Calculated properties

α-alumina, complex formed by an Al monovacancy and substitutional Y on the Al site; HSE06 (remark: the host may rearrange around Y_Al–v_Al(+3); Y_Al–v_Al can rearrange into a lower defect; another spin is within 0.1 eV); total magnetization for charge state q = +3: 4 μ_B
delta-Ni3Sb; r2SCAN; mean Bader charge on nickel atoms: -0.10 e; mean Bader charge on antimony atoms: 0.29 e
Mg3HgS2Se2 [R3m, no. 160], on the lattice of Cd3HgS2Se2; SevenNet-0 (machine-learned potential); softest optical mode frequency at q = 0 (negative if unstable): 32.83 cm^-1
C10H19Br2N3 [P21]; r²SCAN+rVV10; computed a_V (lowest direct gap): -0.68 eV; bulk modulus: 12.2 GPa
Tl2InCrCl6 [R-3]; r²SCAN+U+rVV10; average volume of thallium atoms by Bader partitioning: 32.3 Å³; average volume of indium atoms by Bader partitioning: 27.1 Å³; average volume of chromium atoms by Bader partitioning: 9.2 Å³; average volume of chlorine atoms by Bader partitioning: 28.7 Å³
Li2S (lithium sulfide) [P6_3/mmc, no. 194]; HSE06+D3; computed E_gap: 3.90 eV
Na2NpN3 [C2/m, no. 12]; r2SCAN; hole effective mass at 7° from the a* axis: 1.3 m₀; hole effective mass along the b axis: 1.4 m₀; hole effective mass at 7 degrees from the crystallographic c direction: 4.0 m₀
PbBi7O8Cl8 [P4mm, no. 99], (001)-oriented surface; r²SCAN+rVV10; γ_surf: 0.21 J/m^2
Tc3O8 [P4/mmm, no. 123]; Meep, on r²SCAN; ER of the wire-grid polarizer (WGP) at 365 nm: 18.7 dB; transmission of the wire grid at 365 nm: 67 %
La7Rh2Te2 [Cm, no. 8]; r2SCAN; volume: 31.7 Å^3/atom
RbAgZrCl6 [P-31c, no. 163]; r²SCAN+rVV10; EFG V_zz (Zr): -0.94 ×10²¹ V/m²; EFG asymmetry parameter η at the Zr site: 0.00; size of the Zr NMR quadrupolar coupling C_Q: 3.98 MHz; highest NQR transition frequency for Zr: 1.19 MHz; EFG V_zz (Cl): 5.14 ×10²¹ V/m²; EFG asymmetry parameter η at the Cl site: 0.61
Rh2FeSb [I4/mmm, no. 139], (112)-oriented surface, Rh2FeSb-terminated, with Rh2FeSb beneath; r2SCAN; isotropic part of the surface stress tensor (positive for tension): 2.5 N/m
amorphous ZrO2 with a crystalline Ir overlayer, with 2 interfacial O atoms per nm²; r2SCAN (remark: a learned potential made the glass; this method failed its lab check); metal gate effective work function: 5.327 eV
Ti2WMoC3 [Cm, no. 8]; r2SCAN; density of states at the Fermi energy including spin-orbit interaction: 0.34 per eV per atom
InAsO4 (indium arsenate) [Cmcm, no. 63]; r²SCAN shifted to the HSE06 gap; n (E ∥ a, λ = 589 nm): 1.81; refractive index at 589 nm for light polarized along b: 1.83; refractive index n_c at 589 nm: 1.87
Li5BiO [P2_1/c, no. 14]; r2SCAN; volume: 15.3 Å^3/atom